{"compound": "In₁₁Ni₆Pr₅", "space_group": "Cmmm, No. 65", "method": "r2SCAN", "In 5p orbital occupancy per atom": 2.2, "centre of gravity of the occupied In 5p states with respect to the Fermi energy [eV]": -2.94}
{"compound": "SrCeAs₂O₈", "space_group": "I4̄, No. 82", "method": "r2SCAN", "As 4p orbital occupancy per atom": 1.1, "barycentre of the filled part of the As 4p band referenced to the valence band edge Ev [eV]": -4.41, "O 2p orbital occupancy per atom": 4.9, "barycentre of the filled part of the O 2p band referenced to the valence band edge Ev [eV]": -1.99}
{"compound": "CsZnAcF6", "space_group": "Imma", "method": "r2SCAN", "Ac 5f orbital occupancy per atom": 0.4, "barycentre of the filled part of the Ac 5f band referenced to the valence band edge Ev [eV]": -2.73, "F 2p orbital occupancy per atom": 5.7, "barycentre of the filled part of the F 2p band referenced to the valence band edge Ev [eV]": -2.43}
{"compound": "In₂RhCa₈", "space_group": "C2/m, No. 12", "method": "r2SCAN", "Rh 4d orbital occupancy per atom": 9.1, "centre of gravity of the occupied Rh 4d states with respect to the Fermi energy [eV]": -1.80, "In 5s orbital occupancy per atom": 1.7, "centre of gravity of the occupied In 5s states with respect to the Fermi energy [eV]": -5.20, "In 5p orbital occupancy per atom": 3.8, "centre of gravity of the occupied In 5p states with respect to the Fermi energy [eV]": -1.12}
{"compound": "PdV₁₂Ge₃", "space_group": "Pmmm, No. 47", "method": "r2SCAN", "V 3d orbital occupancy per atom": 4.0, "centre of gravity of the occupied V 3d states with respect to the Fermi energy [eV]": -1.58, "Pd 4d orbital occupancy per atom": 9.0, "centre of gravity of the occupied Pd 4d states with respect to the Fermi energy [eV]": -4.65, "Ge 4s orbital occupancy per atom": 1.3, "centre of gravity of the occupied Ge 4s states with respect to the Fermi energy [eV]": -9.71}
{"compound": "Sn₃Rh₄La₂As", "space_group": "P4̄m2, No. 115", "method": "r2SCAN", "La 5d orbital occupancy per atom": 2.0, "centre of gravity of the occupied La 5d states with respect to the Fermi energy [eV]": -2.49, "La 4f orbital occupancy per atom": 0.2, "centre of gravity of the occupied La 4f states with respect to the Fermi energy [eV]": -1.72, "Rh 4d orbital occupancy per atom": 8.4, "centre of gravity of the occupied Rh 4d states with respect to the Fermi energy [eV]": -2.54}
{"compound": "MgPb₂SrCl₈", "space_group": "P2/m, No. 10", "method": "r2SCAN+rVV10", "Pb 6s orbital occupancy per atom": 2.0, "barycentre of the filled part of the Pb 6s band referenced to the valence band edge Ev [eV]": -5.91, "Pb 6p orbital occupancy per atom": 1.2, "Cl 3p orbital occupancy per atom": 5.6, "barycentre of the filled part of the Cl 3p band referenced to the valence band edge Ev [eV]": -1.92}
{"compound": "Ni₂ScTh₂", "space_group": "P4/mbm, No. 127", "method": "r2SCAN", "Ni 3d orbital occupancy per atom": 8.8, "centre of gravity of the occupied Ni 3d states with respect to the Fermi energy [eV]": -2.27}